DFT results

crystal  space group  case  method  result
hexagonal Mo2AsB  P-6m2, no. 187  -  r²SCAN  lowest optical phonon frequency at Γ (imaginary shown as negative) 201.4 cm-1; phonon contribution to the basal-plane electrical resistivity at 300 K 28.94 μΩ-cm; phonon-limited resistivity along the c axis at 300 K 22.26 μΩ-cm; total EPC strength λ 0.418; electron mean free path at 300 K 6.162 nm
orthorhombic Fe2AlB2  Cmmm, no. 65  neutral antisite Al on the Fe sublattice, 25-atom cell  rSCAN  N(E) within ~0.4 eV of EF 0.229 states/eV per atom; spin polarisation in the vicinity of the Fermi level 0.82 %; net spin magnetisation per cell 13.07 μB; largest atomic spin magnetic moment 1.603 μB
tetragonal PdSn2  I4/mcm, no. 140  -  r²SCAN  bulk modulus K 92 GPa
tetragonal Nb5Co9Ga3Ge2  I-4m2, no. 119  -  r²SCAN  D_calc 8.81 g/cc; signed distance to the hull of all other phases (positive above) 54 meV atom⁻¹; crystal binding energy relative to isolated atoms 5.11 eV/atom; D(EF) 0.11 per eV per atom
KFe2F6  P4/nmm  -  r2SCAN+U  D_calc 3.41 g/cc; signed distance to the hull of all other phases (positive above) 8 meV atom⁻¹
tetragonal Zn2GeS4  I-4, no. 82  -  r²SCAN  atomic volume 20.7 A^3/atom
triclinic sodium cobalt pyrophosphate  P-1, no. 2  -  r²SCAN  D_calc 3.36 g/cc; signed distance to the hull of all other phases (positive above) 24 meV atom⁻¹; crystal binding energy relative to isolated atoms 5.01 eV/atom
KSrOsTcO6  F-43m  -  r²SCAN  D_calc 6.99 g/cc; crystal binding energy relative to isolated atoms 5.35 eV/atom
TaNbO5  C2/m  neutral Nb-on-Ta antisite, 28-atom cell  r2SCAN+rVV10  calculated widest band gap in the vicinity of the Fermi level 2.135 eV; calculated HOMO-LUMO gap 2.135 eV
trigonal BeZnSeTe  P3m1, no. 156  +0.75% biaxial strain in the (0001) plane  PBEsol  atomic volume 22.5 A^3/atom
tetragonal LaRu2GeAs  I4mm, no. 107  -  r²SCAN  D_calc 8.66 g/cc; signed distance to the hull of all other phases (positive above) 15 meV atom⁻¹; crystal binding energy relative to isolated atoms 5.48 eV/atom; D(EF) 0.46 per eV per atom
LaOF  F-43m  (110) surface, 4.1 Å film  LDA  calculated Eg 4.17 eV
tetragonal Ti5ZnGa2  I4/mcm, no. 140  -  r²SCAN  maximum atomic magnetic moment μ_max 0.79 μB; net magnetization 0.00 T; modulus of the electron spin polarization P(EF) 0.0 %; E(lowest non-FM order) − E(FM) -5 meV per magnetic atom
Ba8HfSn7O24  Pm-3m  -  r²SCAN  r2SCAN high-frequency relative permittivity 4.29
monoclinic Na2GeSe3  Cc, no. 9  -  r2SCAN+rVV10  elastic shear modulus 6 GPa; E-modulus 17 GPa
rhombohedral HfZrTiSe6  R3, no. 146  two-dimensional structure, 1 layer  rev-vdW-DF2  cleavage energy 0.35 J m-2